the Al0.5625In0.4375As–GaSb0.6875As0.3125 heterointerface (substrate: InP(001)) was studied in HSE06+SOC, where its electron barrier from the first layer into the second equals 0.013 eV, its hole barrier from the first layer into the second equals -0.889 eV, its computed first layer's gap equals 1.528 eV and its computed second layer's gap equals 0.652 eV.

Ru2As3N in Pm was studied in DFT-LDA, where its formation energy equals -0.07 eV/atom.

Within r2SCAN+SOC, p-type carriers in Ca3VN3 in Cmcm (remark: The undoped crystal's own electrons and holes change the coefficient by 10 μV/K or more up to 10¹⁹ per cm³ at 900 K, and the second set's often at heavier doping and lower temperature too. Those values hang on the gap, and on giving electrons and holes the same relaxation time. r2SCAN usually makes a gap too narrow. HSE06 gives these bands a gap of 1.89 eV) is found to have a highest power factor over relaxation time (300 K) of 43 ×10¹⁰ W/(m K² s), a highest power factor over relaxation time (600 K) of 54 ×10¹⁰ W/(m K² s) and a highest power factor over relaxation time (900 K) of 59 ×10¹⁰ W/(m K² s).

Within r2SCAN+rVV10 with HSE06 band edges, a Ba3P2O8(01-15)/BaH2(011) stack is found to have a valence offset (film less substrate) of -2.23 eV and a conduction offset (film less substrate) of 0.95 eV.